{"formula": "GeAs2S6", "sg": "R3", "xc": "r2SCAN+rVV10", "conventional cell volume (hexagonal axes, 27 atoms) [Å³]": 613.4}
{"formula": "Cu3AgZn", "sg": "C2/c", "xc": "HSE06 hybrid DFT", "unit cell volume (20 atoms) [Å³]": 272.1}
{"formula": "Mn6C2N", "sg": "P-31m", "xc": "r2SCAN meta-GGA", "volume of the conventional unit cell [Å³]": 91.98, "number of atoms in the cell": 9}
{"formula": "lanthanum rhodium silicide (LaRhSi)", "sg": "P213", "xc": "r2SCAN+D3(BJ)+SOC", "cell volume (12 atoms) [Å³]": 257.2}
{"formula": "lithium mercury tin telluride (Li2HgSnTe4)", "sg": "I-42m", "xc": "r2SCAN+rVV10", "conventional cell volume (Z = 2) [Å³]": 516.3}
{"formula": "niobium chromium nitride (Nb3CrN4)", "sg": "Imm2", "xc": "PET-MAD-S 1.6 (machine-learned potential)", "conventional cell volume [Å³]": 164.0, "number of atoms in the cell": 16}
{"formula": "RhPdIn2 intermetallic", "sg": "Fm-3m", "xc": "HISS", "cell volume (Z = 4) [Å³]": 267.3}
{"formula": "iron palladium", "sg": "R-3m", "xc": "DFT (PBEsol)", "conventional cell volume (hexagonal axes, 6 atoms) [Å³]": 79.96}
{"formula": "TeSe", "sg": "P4/mmm", "xc": "DFT (PBEsol)", "cell volume [Å³]": 52.89, "number of atoms in the cell": 2}
{"formula": "lithium calcium tantalum oxide (Li2CaTa2O7)", "sg": "I4/mmm", "xc": "MACE-MPA-0 (machine-learned potential)", "unit cell volume (24 atoms) [Å³]": 292.2}
{"formula": "vanadium niobium selenide (VNbSe4)", "sg": "P21/c", "xc": "DFT (PBEsol)", "unit cell volume [Å³]": 238.7, "number of formula units Z": 2}
{"formula": "GeSiO4", "sg": "P63", "xc": "DFT (PBE)", "conventional cell volume (12 atoms) [Å³]": 204.0}
{"formula": "thorium oxysulfide", "sg": "P4/nmm", "xc": "DFT-LDA", "unit-cell volume (6 atoms) [Å³]": 101.9, "volume per atom [Å³]": 16.99}
{"formula": "Si2GeSn", "sg": "R3m", "xc": "PET-OMat-S (machine-learned potential)", "cell volume V (hexagonal axes) [Å³]": 296.8, "number of formula units Z": 3, "volume per atom [Å³]": 24.73}
{"formula": "MoWO6", "sg": "Amm2", "xc": "PBE+U", "conventional cell volume [Å³]": 231.2, "number of atoms in the cell": 16}
{"formula": "Ca2Pt2Ag intermetallic", "sg": "Immm", "xc": "r2SCAN meta-GGA", "cell volume V [Å³]": 215.7, "number of formula units Z": 2, "volume per atom [Å³]": 21.57}
{"formula": "cesium magnesium cadmium chloride (Cs3MgCd2Cl9)", "sg": "P-3m1", "xc": "r2SCAN+rVV10", "volume of the unit cell (Z = 1) [Å³]": 411.4, "volume per atom [Å³]": 27.43}
{"formula": "Ga2Al2P3Sb", "sg": "Cmm2", "xc": "vdW-DF3-opt2", "cell volume V (16 atoms) [Å³]": 361.8}
{"formula": "WSCl2", "sg": "Cmcm", "xc": "r2SCAN+U+rVV10", "volume of the conventional unit cell (16 atoms) [Å³]": 387.8}
{"formula": "CaCd2Cl6", "sg": "P-31m", "xc": "r2SCAN meta-GGA", "unit cell volume [Å³]": 232.0, "number of formula units Z": 1, "volume per atom [Å³]": 25.78}
{"formula": "Mo5TiHTe8", "sg": "P31", "xc": "r2SCAN meta-GGA", "cell volume (45 atoms) [Å³]": 1113}
{"formula": "gold zirconium nitride (Au2Zr5N4)", "sg": "P-3m1", "xc": "r2SCAN meta-GGA", "volume of the conventional unit cell [Å³]": 157.0, "number of atoms in the cell": 11, "volume per atom [Å³]": 14.27}
{"formula": "PdPtGeSi", "sg": "Pm", "xc": "PET-OMAD-S (machine-learned potential)", "unit-cell volume [Å³]": 122.8, "number of atoms in the cell": 8}
{"formula": "Pt3TeSe5", "sg": "P31m", "xc": "DFT (PBEsol)", "cell volume (Z = 1) [Å³]": 186.3, "volume per atom [Å³]": 20.70}
{"formula": "B1 zinc selenide", "xc": "r2SCAN meta-GGA", "unit cell volume (Z = 4) [Å³]": 150.3, "volume per atom [Å³]": 18.78}
{"formula": "Hg3ZrSe2Cl6", "sg": "P-3m1", "xc": "r2SCAN+rVV10", "cell volume V (12 atoms) [Å³]": 342.4}
{"formula": "zinc cadmium mercury sulfide (ZnCdHg2S4)", "sg": "I-4", "xc": "DFT (PBEsol)", "volume of the conventional unit cell [Å³]": 375.6, "number of formula units Z": 2}
{"formula": "AlN", "sg": "F-43m", "xc": "optB88-vdW", "cell volume (8 atoms) [Å³]": 86.04, "volume per atom [Å³]": 10.75}
{"formula": "SnGeSi2O8", "sg": "Pm", "xc": "SevenNet-l3i5+D3(BJ) (machine-learned potential)", "unit-cell volume [Å³]": 111.9, "number of atoms in the cell": 12}
{"formula": "fluorite-type NbH2", "sg": "Fm-3m", "xc": "r2SCAN meta-GGA", "volume of the unit cell (12 atoms) [Å³]": 94.02, "volume per atom [Å³]": 7.835}
{"formula": "GeSi7", "sg": "Pm", "xc": "PET-OMat-S (machine-learned potential)", "cell volume V [Å³]": 166.1, "number of formula units Z": 1}
{"formula": "LaCrO3", "sg": "Pm-3m", "xc": "r2SCAN meta-GGA", "remark": "not the ground state", "unit cell volume [Å³]": 58.60, "number of atoms in the cell": 5}